Computed values

P-type carriers in cesium aluminum sulfate [P-3m1, #164] was studied in r²SCAN + SOC, where its Seebeck coefficient at 600 K and a carrier concentration of 1e+18 cm⁻³ equals 843 μV K⁻¹, its Seebeck coefficient at 600 K and a carrier concentration of 1e+19 cm⁻³ equals 645 μV K⁻¹, its Seebeck coefficient at 600 K and a carrier concentration of 1e+20 cm⁻³ equals 446 μV K⁻¹ and its Seebeck coefficient at 600 K and a carrier concentration of 1e+21 cm⁻³ equals 247 μV K⁻¹. Within r²SCAN + SOC, conduction electrons in BPSe4 [I-4, #82] is found to have a Seebeck coefficient at 600 K and a carrier concentration of 1e+18 cm⁻³ of -590 μV K⁻¹, a Seebeck coefficient at 600 K and a carrier concentration of 1e+19 cm⁻³ of -393 μV K⁻¹, a Seebeck coefficient at 600 K and a carrier concentration of 1e+20 cm⁻³ of -201 μV K⁻¹ and a Seebeck coefficient at 600 K and a carrier concentration of 1e+21 cm⁻³ of -56 μV K⁻¹. Within r²SCAN + SOC, conduction electrons in Ag2In2SeS3 [C2, #5] (remark: The undoped crystal's own electrons and holes change the coefficient by 10 μV/K or more up to 10¹⁸ per cm³ at 900 K, and the second set's often at heavier doping and lower temperature too. Those values hang on the gap, and on giving electrons and holes the same relaxation time. r2SCAN usually makes a gap too narrow. HSE06 gives these bands a gap of 1.36 eV) is found to have a Seebeck coefficient at 600 K and a carrier concentration of 1e+18 cm⁻³ of -322 μV K⁻¹, a Seebeck coefficient at 600 K and a carrier concentration of 1e+19 cm⁻³ of -147 μV K⁻¹ and a Seebeck coefficient at 600 K and a carrier concentration of 1e+20 cm⁻³ of -49 μV K⁻¹. Within r²SCAN + SOC, conduction electrons in AgZrF5 [Immm, #71] is found to have a Seebeck coefficient at 600 K and a carrier concentration of 1e+18 cm⁻³ of -567 μV K⁻¹, a Seebeck coefficient at 600 K and a carrier concentration of 1e+19 cm⁻³ of -372 μV K⁻¹, a Seebeck coefficient at 600 K and a carrier concentration of 1e+20 cm⁻³ of -201 μV K⁻¹ and a Seebeck coefficient at 600 K and a carrier concentration of 1e+21 cm⁻³ of -130 μV K⁻¹. Within r²SCAN + SOC, electrons in Rb2SrP2O7 [C2/c] is found to have a Seebeck coefficient at 600 K and a carrier concentration of 1e+18 cm⁻³ of -492 μV K⁻¹, a Seebeck coefficient at 600 K and a carrier concentration of 1e+19 cm⁻³ of -297 μV K⁻¹ and a Seebeck coefficient at 600 K and a carrier concentration of 1e+20 cm⁻³ of -122 μV K⁻¹. P-type carriers in yavapaiite-type BaHf(PO4)2 was studied in r²SCAN + SOC, where its Seebeck coefficient at 600 K and a carrier concentration of 1e+18 cm⁻³ equals 794 μV K⁻¹, its Seebeck coefficient at 600 K and a carrier concentration of 1e+19 cm⁻³ equals 595 μV K⁻¹, its Seebeck coefficient at 600 K and a carrier concentration of 1e+20 cm⁻³ equals 397 μV K⁻¹ and its Seebeck coefficient at 600 K and a carrier concentration of 1e+21 cm⁻³ equals 202 μV K⁻¹. Within HSE, holes in PrP [Fm-3m] is found to have a Seebeck coefficient at 600 K and a carrier concentration of 1e+18 cm⁻³ of -6 μV K⁻¹, a Seebeck coefficient at 600 K and a carrier concentration of 1e+19 cm⁻³ of -5 μV K⁻¹, a Seebeck coefficient at 600 K and a carrier concentration of 1e+20 cm⁻³ of 2 μV K⁻¹ and a Seebeck coefficient at 600 K and a carrier concentration of 1e+21 cm⁻³ of 41 μV K⁻¹. Conduction electrons in CsPdCl3 [Ibam, #72] was studied in r²SCAN + SOC, where its Seebeck coefficient at 600 K and a carrier concentration of 1e+18 cm⁻³ equals -759 μV K⁻¹, its Seebeck coefficient at 600 K and a carrier concentration of 1e+19 cm⁻³ equals -560 μV K⁻¹, its Seebeck coefficient at 600 K and a carrier concentration of 1e+20 cm⁻³ equals -362 μV K⁻¹ and its Seebeck coefficient at 600 K and a carrier concentration of 1e+21 cm⁻³ equals -159 μV K⁻¹. Conduction electrons in SbO2F [Cc, #9] was studied in r²SCAN + SOC, where its Seebeck coefficient at 600 K and a carrier concentration of 1e+18 cm⁻³ equals -491 μV K⁻¹, its Seebeck coefficient at 600 K and a carrier concentration of 1e+19 cm⁻³ equals -296 μV K⁻¹ and its Seebeck coefficient at 600 K and a carrier concentration of 1e+20 cm⁻³ equals -123 μV K⁻¹. Within HSE06 + SOC, conduction electrons in magnesium diselenite [Pbcn, #60] is found to have a Seebeck coefficient at 600 K and a carrier concentration of 1e+18 cm⁻³ of -612 μV K⁻¹, a Seebeck coefficient at 600 K and a carrier concentration of 1e+19 cm⁻³ of -414 μV K⁻¹, a Seebeck coefficient at 600 K and a carrier concentration of 1e+20 cm⁻³ of -222 μV K⁻¹ and a Seebeck coefficient at 600 K and a carrier concentration of 1e+21 cm⁻³ of -63 μV K⁻¹. P-type carriers in La3BiO6 [R-3, #148] was studied in r²SCAN + SOC, where its Seebeck coefficient at 600 K and a carrier concentration of 1e+18 cm⁻³ equals 728 μV K⁻¹, its Seebeck coefficient at 600 K and a carrier concentration of 1e+19 cm⁻³ equals 530 μV K⁻¹, its Seebeck coefficient at 600 K and a carrier concentration of 1e+20 cm⁻³ equals 330 μV K⁻¹ and its Seebeck coefficient at 600 K and a carrier concentration of 1e+21 cm⁻³ equals 123 μV K⁻¹. Within r²SCAN + SOC, electrons in ThGeTe [I4/mmm] (remark: The undoped crystal's own electrons and holes change the coefficient by 10 μV/K or more up to 10²¹ per cm³ at 300 K, up to 10²¹ at 600 K and up to 10²¹ at 900 K, and the second set's often at heavier doping and lower temperature too. Those values hang on the overlap, and on giving electrons and holes the same relaxation time. r2SCAN can close a real gap. HSE06 gives these bands no gap) is found to have a Seebeck coefficient at 600 K and a carrier concentration of 1e+18 cm⁻³ of -19 μV K⁻¹. P-type carriers in Ba2Sr3CaMg2Si4O16 [Pm, #6] was studied in r²SCAN + SOC, where its Seebeck coefficient at 600 K and a carrier concentration of 1e+18 cm⁻³ equals 825 μV K⁻¹, its Seebeck coefficient at 600 K and a carrier concentration of 1e+19 cm⁻³ equals 626 μV K⁻¹, its Seebeck coefficient at 600 K and a carrier concentration of 1e+20 cm⁻³ equals 428 μV K⁻¹ and its Seebeck coefficient at 600 K and a carrier concentration of 1e+21 cm⁻³ equals 232 μV K⁻¹. Within r²SCAN + SOC, p-type carriers in Hg2SeS [I-42d, #122] (remark: The undoped crystal's own electrons and holes change the coefficient by 10 μV/K or more up to 10¹⁹ per cm³ at 300 K, up to 10²⁰ at 600 K and up to 10²⁰ at 900 K, and the second set's often at heavier doping and lower temperature too. Those values, of which some even have their sign reversed, hang on the gap, and on giving electrons and holes the same relaxation time. r2SCAN can close a real gap. HSE06 gives these bands a gap of 0.01 eV) is found to have a Seebeck coefficient at 600 K and a carrier concentration of 1e+18 cm⁻³ of -34 μV K⁻¹, a Seebeck coefficient at 600 K and a carrier concentration of 1e+19 cm⁻³ of 16 μV K⁻¹, a Seebeck coefficient at 600 K and a carrier concentration of 1e+20 cm⁻³ of 204 μV K⁻¹ and a Seebeck coefficient at 600 K and a carrier concentration of 1e+21 cm⁻³ of 96 μV K⁻¹. Conduction electrons in Ca(HSeO3)2·H2O [P-1, #2] was studied in r²SCAN + SOC, where its Seebeck coefficient at 600 K and a carrier concentration of 1e+18 cm⁻³ equals -672 μV K⁻¹, its Seebeck coefficient at 600 K and a carrier concentration of 1e+19 cm⁻³ equals -473 μV K⁻¹, its Seebeck coefficient at 600 K and a carrier concentration of 1e+20 cm⁻³ equals -277 μV K⁻¹ and its Seebeck coefficient at 600 K and a carrier concentration of 1e+21 cm⁻³ equals -92 μV K⁻¹. Conduction electrons in MgHg2CdSe4 [I-42m, #121] was studied in HSE06 + SOC, where its Seebeck coefficient at 600 K and a carrier concentration of 1e+18 cm⁻³ equals -295 μV K⁻¹ and its Seebeck coefficient at 600 K and a carrier concentration of 1e+19 cm⁻³ equals -126 μV K⁻¹. P-type carriers in Cd2SnSiAs4 [I-4, #82] was studied in r²SCAN + SOC (remark: The undoped crystal's own electrons and holes change the coefficient by 10 μV/K or more up to 10¹⁸ per cm³ at 600 K and up to 10¹⁹ at 900 K, and the second set's often at heavier doping and lower temperature too. Those values hang on the gap, and on giving electrons and holes the same relaxation time. r2SCAN usually makes a gap too narrow. HSE06 gives these bands a gap of 0.89 eV), where its Seebeck coefficient at 600 K and a carrier concentration of 1e+18 cm⁻³ equals 576 μV K⁻¹, its Seebeck coefficient at 600 K and a carrier concentration of 1e+19 cm⁻³ equals 398 μV K⁻¹, its Seebeck coefficient at 600 K and a carrier concentration of 1e+20 cm⁻³ equals 219 μV K⁻¹ and its Seebeck coefficient at 600 K and a carrier concentration of 1e+21 cm⁻³ equals 91 μV K⁻¹. Electrons in RbCaBr3 [Pnma] was studied in r²SCAN + SOC, where its Seebeck coefficient at 600 K and a carrier concentration of 1e+18 cm⁻³ equals -489 μV K⁻¹, its Seebeck coefficient at 600 K and a carrier concentration of 1e+19 cm⁻³ equals -300 μV K⁻¹, its Seebeck coefficient at 600 K and a carrier concentration of 1e+20 cm⁻³ equals -171 μV K⁻¹ and its Seebeck coefficient at 600 K and a carrier concentration of 1e+21 cm⁻³ equals -107 μV K⁻¹. P-type carriers in BaAgScF6 [P-31c, #163] was studied in HSE06 + SOC (remark: The holes are so heavy that they may hop rather than move in bands, which the calculation assumes), where its Seebeck coefficient at 600 K and a carrier concentration of 1e+18 cm⁻³ equals 868 μV K⁻¹, its Seebeck coefficient at 600 K and a carrier concentration of 1e+19 cm⁻³ equals 670 μV K⁻¹, its Seebeck coefficient at 600 K and a carrier concentration of 1e+20 cm⁻³ equals 471 μV K⁻¹ and its Seebeck coefficient at 600 K and a carrier concentration of 1e+21 cm⁻³ equals 271 μV K⁻¹. Within HSE06 + SOC, electrons in Bi12GeO20 [I23] is found to have a Seebeck coefficient at 600 K and a carrier concentration of 1e+18 cm⁻³ of -629 μV K⁻¹, a Seebeck coefficient at 600 K and a carrier concentration of 1e+19 cm⁻³ of -431 μV K⁻¹, a Seebeck coefficient at 600 K and a carrier concentration of 1e+20 cm⁻³ of -238 μV K⁻¹ and a Seebeck coefficient at 600 K and a carrier concentration of 1e+21 cm⁻³ of -77 μV K⁻¹. Within HSE06 + SOC, p-type carriers in LiBaAlF6 [P2_1/c, #14] (remark: The holes are so heavy that they may hop rather than move in bands, which the calculation assumes) is found to have a Seebeck coefficient at 600 K and a carrier concentration of 1e+18 cm⁻³ of 902 μV K⁻¹, a Seebeck coefficient at 600 K and a carrier concentration of 1e+19 cm⁻³ of 704 μV K⁻¹, a Seebeck coefficient at 600 K and a carrier concentration of 1e+20 cm⁻³ of 505 μV K⁻¹ and a Seebeck coefficient at 600 K and a carrier concentration of 1e+21 cm⁻³ of 307 μV K⁻¹. Within r²SCAN + SOC, conduction electrons in claudetite II (arsenic trioxide) is found to have a Seebeck coefficient at 600 K and a carrier concentration of 1e+18 cm⁻³ of -684 μV K⁻¹, a Seebeck coefficient at 600 K and a carrier concentration of 1e+19 cm⁻³ of -486 μV K⁻¹, a Seebeck coefficient at 600 K and a carrier concentration of 1e+20 cm⁻³ of -292 μV K⁻¹ and a Seebeck coefficient at 600 K and a carrier concentration of 1e+21 cm⁻³ of -125 μV K⁻¹. Within r²SCAN + SOC, p-type carriers in Mg2SnGeP4 [I-4, #82] is found to have a Seebeck coefficient at 600 K and a carrier concentration of 1e+18 cm⁻³ of 659 μV K⁻¹, a Seebeck coefficient at 600 K and a carrier concentration of 1e+19 cm⁻³ of 462 μV K⁻¹, a Seebeck coefficient at 600 K and a carrier concentration of 1e+20 cm⁻³ of 275 μV K⁻¹ and a Seebeck coefficient at 600 K and a carrier concentration of 1e+21 cm⁻³ of 121 μV K⁻¹. Within r²SCAN + SOC, holes in CaTiN2 [Pmmn] (remark: The undoped crystal's own electrons and holes change the coefficient by 10 μV/K or more up to 10¹⁸ per cm³ at 900 K, and the second set's often at heavier doping and lower temperature too. Those values hang on the gap, and on giving electrons and holes the same relaxation time. r2SCAN usually makes a gap too narrow. HSE06 gives these bands a gap of 1.84 eV) is found to have a Seebeck coefficient at 600 K and a carrier concentration of 1e+18 cm⁻³ of 597 μV K⁻¹, a Seebeck coefficient at 600 K and a carrier concentration of 1e+19 cm⁻³ of 401 μV K⁻¹, a Seebeck coefficient at 600 K and a carrier concentration of 1e+20 cm⁻³ of 222 μV K⁻¹ and a Seebeck coefficient at 600 K and a carrier concentration of 1e+21 cm⁻³ of 86 μV K⁻¹.